crystal & space group & method & ⟨μ_spin(Co)⟩ including induced moments [μ_B] \\
\hline
Zr2CoAl3 & R-3m & r2SCAN & 1.49 \\